First-principles data

DFT-r2SCAN gives Ti5NbC3 [C2/m, No. 12] a cell volume V (36 atoms) of 480.6 Å³ and a volume per atom of 13.35 Å³. DFT-r2SCAN gives Ba3SnTe [Pnma, No. 62] a conventional cell volume of 901.2 Å³ and a number of atoms in the cell of 20. DFT-PBEsol gives ZrMoCSi [R3m, No. 160] a volume of the conventional unit cell (hexagonal axes) of 170.4 Å³ and a number of atoms in the cell of 12. r²SCAN+rVV10 predicts that Na4Dy3ScTe8 [R-3m] has a unit-cell volume (hexagonal axes) of 1455 Å³, a number of atoms in the cell of 48 and a volume per atom of 30.32 Å³. r²SCAN+rVV10 predicts that alpha-PbO2-type tin(IV) oxide [Pbcn, No. 60] has a volume of the unit cell of 141.3 Å³, a number of formula units Z of 4 and a volume per atom of 11.78 Å³. DFT-r2SCAN gives YSc2In3N6 [P3m1, No. 156] a cell volume V (12 atoms) of 150.3 Å³. DFT-PBE predicts that Ge3Si5 [P3m1, No. 156] has a conventional cell volume of 173.2 Å³ and a number of formula units Z of 1. DFT-PBEsol predicts that Mg4HfAg5 [P4/mmm, No. 123] has a volume of the unit cell of 179.0 Å³ and a number of formula units Z of 1. DFT-PBEsol gives CsYNi4As4 [C2/m, No. 12] a unit-cell volume of 399.9 Å³ and a number of atoms in the cell of 20. Stillinger-Weber (force field) gives Zn6S5Se [P31m] a unit cell volume (Z = 1) of 245.5 Å³. DFT-r2SCAN gives Mg4S3Te [P-4m2] a unit cell volume of 200.0 Å³, a number of atoms in the cell of 8 and a volume per atom of 25.01 Å³. DFT-r2SCAN gives Fe(OH)2F [C2221, No. 20] a unit cell volume of 254.9 Å³ and a number of atoms in the cell of 24.